DFT results

Calculations on orthorhombic Gd3NSe3 [Pnma, No. 62] with r2SCAN yield a shear modulus of 31 GPa and a Young's modulus of 81 GPa.
Calculations on rhombohedral ordered W0.875Mo0.125 [R-3m, No. 166] with r2SCAN yield a shear modulus of 158 GPa and a Young's modulus of 406 GPa.
Calculations on BiIn4Sb3O16 [P-1] with r2SCAN yield a shear modulus of 84 GPa and a Young's modulus of 218 GPa.
Calculations on CaPtAl5 [P4/mmm] with r2SCAN yield a shear modulus of 64.2 GPa, a Young's modulus of 155 GPa, a Poisson ratio of 0.21, a density of 4.79 g/cm³, a hydrostatic bulk modulus of 89.3 GPa and a universal anisotropy index of 0.22.
Calculations on monoclinic MgMnV4O12 [C2, No. 5] with r2SCAN+U yield a shear modulus of 19.2 GPa, a Young's modulus of 50.6 GPa, a Poisson ratio of 0.32, a density of 3.25 g/cm³, a hydrostatic bulk modulus of 42.1 GPa and a universal anisotropy index of 1.5.
With r2SCAN, we obtain for cubic Mn2NbAl [Fm-3m, No. 225] a shear modulus of 63 GPa and a Young's modulus of 157 GPa.
Calculations on monoclinic LaY4Sc [C2/m, No. 12] with r2SCAN yield a shear modulus of 19.5 GPa, a Young's modulus of 49.6 GPa, a Poisson ratio of 0.27, a density of 4.55 g/cm³, a hydrostatic bulk modulus of 35.7 GPa and a universal anisotropy index of 2.6.
With r2SCAN, we obtain for ZrFe4Al8 [I4/mmm] a shear modulus of 95 GPa and a Young's modulus of 228 GPa.
With r2SCAN, we obtain for V7Sn [I4/mmm] a shear modulus of 65.9 GPa, a Young's modulus of 172 GPa, a Poisson ratio of 0.30, a density of 6.82 g/cm³, a hydrostatic bulk modulus of 145 GPa and a universal anisotropy index of 0.03.
Calculations on hexagonal Zr2V3Ru [P63/mmc, No. 194] with r2SCAN yield a shear modulus of 47.0 GPa, a Young's modulus of 129 GPa, a Poisson ratio of 0.37, a density of 7.32 g/cm³, a hydrostatic bulk modulus of 162 GPa and a universal anisotropy index of 1.1.
Calculations on trigonal Nb10Si7 [P-31m, No. 162] with r2SCAN yield a shear modulus of 115 GPa, a Young's modulus of 288 GPa, a Poisson ratio of 0.26, a density of 6.88 g/cm³, a hydrostatic bulk modulus of 198 GPa and a universal anisotropy index of 0.18.
With r2SCAN+rVV10, we obtain for hexagonal ordered Ba1.5Sr1.5AsN [P63/mmc, No. 194] a shear modulus of 33 GPa and a Young's modulus of 79 GPa.
With r2SCAN, we obtain for tetragonal Fe2NiPd [P4/mmm, No. 123] a shear modulus of 75.3 GPa, a Young's modulus of 199 GPa, a Poisson ratio of 0.32, a density of 9.22 g/cm³, a hydrostatic bulk modulus of 183 GPa and a universal anisotropy index of 1.6.
Calculations on monoclinic La2Y3Ir2 [C2/m, No. 12] with r2SCAN yield a shear modulus of 23.5 GPa, a Young's modulus of 60.1 GPa, a Poisson ratio of 0.28, a density of 7.74 g/cm³, a hydrostatic bulk modulus of 44.7 GPa and a universal anisotropy index of 0.24.
Calculations on trigonal Ta4Nb2W3 [P-3m1, No. 164] with r2SCAN yield a shear modulus of 63.6 GPa, a Young's modulus of 175 GPa, a Poisson ratio of 0.37, a density of 15.7 g/cm³, a hydrostatic bulk modulus of 230 GPa and a universal anisotropy index of 0.26.
Calculations on PtGe2 [Pnnm] with r2SCAN yield a shear modulus of 61.7 GPa, a Young's modulus of 159 GPa, a Poisson ratio of 0.29, a density of 10.6 g/cm³, a hydrostatic bulk modulus of 119 GPa and a universal anisotropy index of 1.0.
With r2SCAN, we obtain for ZrRhGa5 [P4/mmm] a shear modulus of 52.9 GPa, a Young's modulus of 138 GPa, a Poisson ratio of 0.31, a density of 7.66 g/cm³, a hydrostatic bulk modulus of 118 GPa and a universal anisotropy index of 0.25.
With r2SCAN, we obtain for LaAu2Al4Si [P4/nmm] a shear modulus of 60.4 GPa, a Young's modulus of 153 GPa, a Poisson ratio of 0.27, a density of 7.24 g/cm³, a hydrostatic bulk modulus of 109 GPa and a universal anisotropy index of 0.22.
Calculations on rhombohedral zinc(II) selenide (ZnSe) [R3m, No. 160] with r2SCAN yield a shear modulus of 29.9 GPa, a Young's modulus of 77.9 GPa, a Poisson ratio of 0.30, a density of 5.27 g/cm³, a hydrostatic bulk modulus of 65.1 GPa and a universal anisotropy index of 0.24. Experiment gives ZnSe (F-43m) a shear modulus of 29 GPa (polycrystal, 298 K), a Young's modulus of 71 GPa (polycrystal), a Poisson's ratio of 0.28 (polycrystal, CVD), a density of 5.27 g/cm³ (Irtran 4) and a bulk modulus of 61.8 GPa.
Calculations on monoclinic Sr8In2Ga [C2/m, No. 12] with r2SCAN yield a shear modulus of 13.9 GPa, a Young's modulus of 33.8 GPa, a Poisson ratio of 0.22, a density of 3.75 g/cm³, a hydrostatic bulk modulus of 19.5 GPa and a universal anisotropy index of 0.58.
With r2SCAN, we obtain for La2SnGe2 [P4/mbm] a shear modulus of 21.0 GPa, a Young's modulus of 56.9 GPa, a Poisson ratio of 0.35, a density of 6.76 g/cm³, a hydrostatic bulk modulus of 64.3 GPa and a universal anisotropy index of 2.9.
With r2SCAN+rVV10, we obtain for tetragonal Li5Sn2Bi [I4/mmm, No. 139] a shear modulus of 25 GPa and a Young's modulus of 61 GPa.
With r2SCAN, we obtain for tetragonal Rh3AuAl4 [P4/mmm, No. 123] a shear modulus of 83.0 GPa, a Young's modulus of 217 GPa, a Poisson ratio of 0.31, a density of 9.15 g/cm³, a hydrostatic bulk modulus of 189 GPa and a universal anisotropy index of 0.21.
Calculations on CaCrFeP2 [I-4m2] with r2SCAN yield a shear modulus of 46.6 GPa, a Young's modulus of 111 GPa, a Poisson ratio of 0.19, a density of 4.23 g/cm³, a hydrostatic bulk modulus of 54.1 GPa and a universal anisotropy index of 1.1.
With r2SCAN, we obtain for cubic Y4MnGa12 [Im-3m, No. 229] a shear modulus of 54.0 GPa, a Young's modulus of 133 GPa, a Poisson ratio of 0.23, a density of 6.57 g/cm³, a hydrostatic bulk modulus of 80.8 GPa and a universal anisotropy index of 0.00.
Calculations on triclinic Ba2MoF7 [P1, No. 1] with r2SCAN+U yield a shear modulus of 21.7 GPa, a Young's modulus of 57.6 GPa, a Poisson ratio of 0.33, a density of 5.16 g/cm³, a hydrostatic bulk modulus of 54.0 GPa and a universal anisotropy index of 0.96.
Calculations on MgGa2As2 [R-3m] with r2SCAN+rVV10 yield a shear modulus of 40 GPa and a Young's modulus of 100 GPa.
Calculations on rhombohedral NbC6 [R-3m, No. 166] with r2SCAN yield a shear modulus of 171 GPa and a Young's modulus of 419 GPa.
Calculations on CaPd2Zn2 [I4/mmm] with r2SCAN yield a shear modulus of 28.0 GPa, a Young's modulus of 76.1 GPa, a Poisson ratio of 0.36, a density of 6.89 g/cm³, a hydrostatic bulk modulus of 86.5 GPa and a universal anisotropy index of 0.12.
Calculations on half-Heusler HfPtSn with r2SCAN yield a shear modulus of 73 GPa and a Young's modulus of 190 GPa.
Calculations on PdGaAl [F-43m] with r2SCAN yield a shear modulus of 27.9 GPa, a Young's modulus of 77.6 GPa, a Poisson ratio of 0.39, a density of 6.56 g/cm³, a hydrostatic bulk modulus of 119 GPa and a universal anisotropy index of 0.30.
With r2SCAN+rVV10, we obtain for cubic Na3AsTe3 [P213, No. 198] a shear modulus of 8 GPa and a Young's modulus of 22 GPa.